Within r2SCAN+rVV10, Ag1 Ba1 La1 Se1 Te2 [Cmcm, no. 63] is found to have a ⟨q_Bader⟩(Ag) of 0.07 e, a ⟨q_Bader⟩(Ba) of 1.44 e, a ⟨q_Bader⟩(La) of 1.76 e, a ⟨q_Bader⟩(Te) of -1.08 e and a ⟨q_Bader⟩(Se) of -1.11 e.

Ba1 Mg1 Si2 Zn1 [I-4m2, no. 119] was studied in r²SCAN, where its modulus of rigidity equals 45.2 GPa, its Young's modulus (Y) equals 108 GPa, its Poisson ratio equals 0.19, its mass density equals 4.27 g/cm^3, its bulk modulus equals 58.9 GPa and its universal anisotropic index equals 0.13.

As3 Mg2 P1 Sn2 [C2, no. 5] (at a temperature of 300 K) was studied in r2SCAN+rVV10, where its lattice thermal conductivity equals 12 W/m·K, its monoisotopic lattice thermal conductivity equals 12 W/m·K, its lattice thermal conductivity κL for 100 nm grains equals 4.7 W/m·K, its lattice heat diffusivity equals 8.4 mm²/s, its CV per unit volume equals 1.43 MJ/(m³ K) and its heat-capacity-weighted anharmonic linewidth (% of frequency) equals 0.89.

Br6 H1 Os1 [C2/m, no. 12] was studied in rVV10, where its incompressibility equals 17 GPa.